DFT results

1. Y3Al4Ge2 (space group C2/m): DFT (r2SCAN) energy above the convex hull 59 meV atom⁻¹, energy of cohesion 4.45 eV/atom, electronic DOS g(EF) 0.29 per eV per atom, band-structure Sommerfeld coefficient γ_band 6.03 mJ/(mol K²), ρ 4.52 g cm⁻³
2. K4Ce3HfS8 (space group R-3m): r2SCAN+rVV10 energy above the convex hull 43 meV atom⁻¹, energy of cohesion 5.00 eV/atom, electronic DOS g(EF) 0.43 per eV per atom, band-structure Sommerfeld coefficient γ_band 16.3 mJ/(mol K²), ρ 3.99 g cm⁻³